DFT results

CaRuRh2Ga4 (R-3m) / r²SCAN / G 55.5 GPa / E 141 GPa / negative ratio of transverse to axial strain 0.27 / calculated density 7.73 g cm⁻³ / modulus of hydrostatic compression 95.0 GPa / elastic anisotropy index Aᵁ 1.2
Mn3NiAs4 (P2/m, No. 10) / r²SCAN / mean atoms-in-molecules (AIM) basin volume for Mn 11.2 Å3 / mean atoms-in-molecules (AIM) basin volume for Ni 11.6 Å3 / mean atoms-in-molecules (AIM) basin volume for As 21.1 Å3
BiSnSbO6 (P-31c, No. 163), N(O) center / HSE06 (remark: further charges may be stable) / transition level ε(3+/0) measured from the VBM 0.20 eV / transition level ε(3+/0) measured down from the CBM 3.24 eV / transition level ε(0/-) measured from the VBM 1.18 eV / transition level ε(0/-) measured down from the CBM 2.26 eV
yttrium tantalate (P21/c, No. 14), electrons in the conduction band / r2SCAN + SOC / thermoelectric power at 600 K and a carrier density of 1e+18 cm⁻³ -767 μV/K / thermoelectric power at 600 K and a carrier density of 1e+19 cm⁻³ -568 μV/K / thermoelectric power at 600 K and a carrier density of 1e+20 cm⁻³ -370 μV/K / thermoelectric power at 600 K and a carrier density of 1e+21 cm⁻³ -175 μV/K
C7H6FNO4 (C2/c, No. 15) / r2SCAN+rVV10 / effective electron mass at 12° to the a* axis 2.5 m₀ / electron effective mass along b 5.8 m₀ / electron mass 12° off the c-axis 6.4 m₀
Ba4Nd2Cd3Se10 (Cmc21, No. 36) / r2SCAN+rVV10 shifted to the HSE06 gap (remark: 4f levels left out) / calculated onset energy in excess of the band gap Eg 0.28 eV / direct absorption onset at α = 10 μm⁻¹ 3.20 eV / absorption coefficient at 589 nm from direct transitions 0.00 per μm / ideal solar conversion efficiency of a 0.5 micron thick PV cell without phonon-assisted absorption 11.2 %
Ba4O3 (Pm-3m), (210) surface / r²SCAN (remark: perhaps lowered by a distortion) / surface energy 0.37 J/m^2
FrBiN2 (Fd-3m, No. 227) / PET-MAD-S 1.6 (machine-learned potential) (remark: without LO-TO splitting) / ω_max(Γ) 755 cm-1